Calculated properties

| Compound | Symmetry | Theory | Result |
|---|---|---|---|
| C3Hf2In3Zr4 | C2/c | r2SCAN | mean Hf Bader volume 14.6 Å^3; mean Zr Bader volume 14.5 Å^3; mean In Bader volume 28.8 Å^3; mean C Bader volume 14.7 Å^3 |
| CrRh9W2 | P4/mmm | r2SCAN | mean W Bader volume 12.9 Å^3; mean Cr Bader volume 10.1 Å^3; mean Rh Bader volume 14.6 Å^3 |
| C4H8O8V | Aea2 | r²SCAN+U+rVV10 | mean V Bader volume 7.5 Å^3; mean H Bader volume 3.6 Å^3; mean C Bader volume 6.7 Å^3; mean O Bader volume 16.2 Å^3 |
| Al3Hf2Zn | P6_3/mmc | r2SCAN | mean Hf Bader volume 17.2 Å^3; mean Zn Bader volume 19.1 Å^3; mean Al Bader volume 15.8 Å^3 |
| Cs3O3Ru | Cmcm | r²SCAN+rVV10 | mean Cs Bader volume 34.2 Å^3; mean Ru Bader volume 22.3 Å^3; mean O Bader volume 16.9 Å^3 |
| Ir3Ni | Pmmm | r2SCAN | mean Ni Bader volume 9.7 Å^3; mean Ir Bader volume 14.6 Å^3 |
| C15H18O7 | P2_1 | r²SCAN+rVV10 | mean C Bader volume 8.0 Å^3; mean H Bader volume 5.9 Å^3; mean O Bader volume 16.1 Å^3 |
| MnHfN2 | I41/amd | r2SCAN | mean Mn Bader volume 9.7 Å^3; mean Hf Bader volume 10.2 Å^3; mean N Bader volume 12.6 Å^3 |
| PuPd6Au | P4/mmm | r2SCAN | mean Pu Bader volume 16.9 Å^3; mean Pd Bader volume 16.1 Å^3; mean Au Bader volume 18.1 Å^3 |
| TbNbO4 (terbium niobate) | C2/c | r2SCAN | mean Tb Bader volume 13.1 Å^3; mean Nb Bader volume 9.6 Å^3; mean O Bader volume 12.9 Å^3 |
| IrMo6N2Ni3 | P2_1 | r2SCAN | mean Mo Bader volume 12.9 Å^3; mean Ni Bader volume 12.0 Å^3; mean Ir Bader volume 17.8 Å^3; mean N Bader volume 8.3 Å^3 |
| AuLa2Pt4Sb3 | P-4m2 | r2SCAN | mean La Bader volume 22.6 Å^3; mean Pt Bader volume 23.6 Å^3; mean Au Bader volume 21.5 Å^3; mean Sb Bader volume 21.2 Å^3 |
| Ca4Ga3Pt | Pmm2 | r2SCAN | mean Ca Bader volume 15.8 Å^3; mean Pt Bader volume 37.6 Å^3; mean Ga Bader volume 34.1 Å^3 |
| TmRh3C | Pm-3m | r2SCAN | mean Tm Bader volume 13.3 Å^3; mean Rh Bader volume 16.4 Å^3; mean C Bader volume 7.5 Å^3 |
| ilmenite-type manganese titanate | - | r²SCAN+U | mean Mn Bader volume 9.8 Å^3; mean Ti Bader volume 7.0 Å^3; mean O Bader volume 12.6 Å^3 |
| Bi2CeCs3S6 | C2/m | r²SCAN+rVV10 | mean Cs Bader volume 36.3 Å^3; mean Ce Bader volume 20.8 Å^3; mean Bi Bader volume 22.6 Å^3; mean S Bader volume 32.0 Å^3 |
| As2Ni4Yb | P4_2/mnm | r2SCAN | mean Yb Bader volume 14.2 Å^3; mean Ni Bader volume 11.9 Å^3; mean As Bader volume 17.2 Å^3 |
| C18H26Mo4N6O14 | P-1 | r²SCAN+rVV10 | mean N Bader volume 11.0 Å^3; mean H Bader volume 5.3 Å^3; mean Mo Bader volume 9.5 Å^3; mean C Bader volume 7.4 Å^3; mean O Bader volume 17.1 Å^3 |
| KLiPdF5 | C2/c | r2SCAN | mean K Bader volume 19.2 Å^3; mean Li Bader volume 3.3 Å^3; mean Pd Bader volume 12.2 Å^3; mean F Bader volume 16.2 Å^3 |
| β-PtI2 | P21/c | r²SCAN+rVV10 | mean Pt Bader volume 22.6 Å^3; mean I Bader volume 37.2 Å^3 |
| O8Pt3Zn2 | C2/m | r2SCAN | mean Zn Bader volume 10.3 Å^3; mean Pt Bader volume 12.6 Å^3; mean O Bader volume 11.5 Å^3 |
| F4O2Rb2Re | Cmc2_1 | r2SCAN | mean Rb Bader volume 24.7 Å^3; mean Re Bader volume 9.7 Å^3; mean O Bader volume 16.0 Å^3; mean F Bader volume 15.0 Å^3 |
| Bi2PtSe | R-3m | r²SCAN+rVV10 | mean Pt Bader volume 24.7 Å^3; mean Bi Bader volume 23.6 Å^3; mean Se Bader volume 27.8 Å^3 |
| filled skutterudite Fe4GdP12 | - | r2SCAN | mean Gd Bader volume 15.3 Å^3; mean Fe Bader volume 10.0 Å^3; mean P Bader volume 14.9 Å^3 |